Simulation summary

1. Ti5Ag4 (I4/mmm): r2SCAN meta-GGA unit cell volume (Z = 2) 308.5 Å³
2. PbZnSbAs (Cc): r²SCAN+rVV10 unit cell volume (16 atoms) 467.4 Å³, volume per atom 29.21 Å³
3. SiSeS (P2_1/c): r²SCAN+rVV10 volume of the unit cell (Z = 4) 295.8 Å³, volume per atom 24.65 Å³
4. Al2GaN3 (P-3m1): DFT (PBEsol) unit cell volume (6 atoms) 52.04 Å³
5. Cd2SSe (P3m1): Stillinger-Weber (force field) cell volume V 104.9 Å³, number of formula units Z 1
6. sodium indate (NaInO2) (R-3m): BLYP unit cell volume (hexagonal axes, Z = 3) 159.6 Å³
7. α-tin monosulfide: r²SCAN+D3 unit cell volume 196.6 Å³, number of formula units Z 4
8. Ni3Fe7 (C2/m): EAM (force field) conventional cell volume (20 atoms) 230.4 Å³, volume per atom 11.52 Å³
9. HfScMgN3 (Imm2): r2SCAN meta-GGA cell volume V 134.5 Å³, number of formula units Z 2
10. AlB5As6 (Amm2): GFN1-xTB (tight binding) unit cell volume 435.5 Å³, number of atoms in the cell 24
11. TlLi2 (Cmcm): r2SCAN meta-GGA conventional cell volume (Z = 4) 227.0 Å³
12. Ti5HfSi4 (P4/m): DFT (PBEsol) volume of the unit cell 152.7 Å³, number of formula units Z 1
13. cubic spinel cadmium chromite: r²SCAN+D4 unit cell volume 632.2 Å³, number of atoms in the cell 56
14. Sc3YP3 (P2_13): r2SCAN meta-GGA unit-cell volume (28 atoms) 529.5 Å³
15. CdZn5Se4Te2 (P31m): HSE06 hybrid DFT unit-cell volume (12 atoms) 311.3 Å³
16. BaLa2Sc2O7 (P42/mnm): r2SCAN meta-GGA volume of the conventional unit cell 700.8 Å³, number of atoms in the cell 48
17. In3LiBr6 (P2_1/c): r²SCAN+rVV10 unit cell volume (Z = 2) 582.0 Å³, volume per atom 29.10 Å³
18. ordered InP0.6Sb0.4 (Cm): DFT (PBE) cell volume V 611.3 Å³, number of atoms in the cell 20
19. In2Ti4CO (P-3m1): DFT (PBEsol) volume of the conventional unit cell 114.8 Å³, number of formula units Z 1
20. SnHfGe3SiN8 (Pm): AM05 unit-cell volume 187.7 Å³, number of formula units Z 1
21. Al3Ga4InN8 (R3m): DFT (PBEsol) unit cell volume (hexagonal axes, 48 atoms) 552.8 Å³
22. ScNdSb (I4/mmm): r²SCAN+rVV10 cell volume (Z = 4) 326.6 Å³
23. FeCo14Ni (Amm2): r2SCAN meta-GGA cell volume 345.0 Å³, number of atoms in the cell 32, volume per atom 10.78 Å³
24. Sc4AsSe3 (I4/mmm): HSE12s+SOC unit cell volume 322.9 Å³, number of formula units Z 2
25. Au3Rb3As2 (R-3m): r²SCAN+rVV10 cell volume (hexagonal axes, 24 atoms) 700.6 Å³
26. B6As5Sb (Cm): GFN1-xTB (tight binding) conventional cell volume (24 atoms) 325.9 Å³, volume per atom 13.58 Å³
27. hcp aluminum: AM05 unit cell volume 32.43 Å³, number of atoms in the cell 2
28. RaFe2S3 (Amm2): r2SCAN meta-GGA cell volume 558.7 Å³, number of atoms in the cell 24
29. CuSbF4 (R-3m): SevenNet-0 (machine-learned potential) volume of the unit cell (hexagonal axes, Z = 3) 248.8 Å³, volume per atom 13.82 Å³
30. VCrSe2 (P-3m1): DFT (PBEsol) (remark: not the ground state) conventional cell volume (4 atoms) 66.25 Å³
31. SnSc6Mg (P-6m2): HISS cell volume 190.2 Å³, number of formula units Z 1, volume per atom 23.77 Å³
32. FeRh3Zn2 (P4/mmm): r2SCAN meta-GGA unit cell volume 79.92 Å³, number of formula units Z 1, volume per atom 13.32 Å³